At the r2SCAN+rVV10 level, a Nb5Si3(101)/Al(111) stack shows a work of separation of 3.05 J/m², a shortest distance across of 2.59 Å and a contact potential of -0.21 eV.